Simulation summary

## GdClF2 in Cmcm
r2SCAN results
electron effective mass along the b axis: 39 m0

## La6MnSn2S14 in P3
r2SCAN results
in-plane (ab) electron effective mass: 7.2 m0
electron m* (∥ c): 1.6 m0

## Cs2AgCl2F2 in Cmce
r2SCAN+rVV10 results
electron m* (∥ c): 3.0 m0
electron effective mass along the b axis: 3.2 m0
electron effective mass along a: 8.3 m0

## InAlSe3 in C2/m
r2SCAN+rVV10 results
effective electron mass at 10° to the c direction: 0.26 m0
electron effective mass along the b axis: 0.28 m0
effective electron mass at 10° to the a* axis: 0.42 m0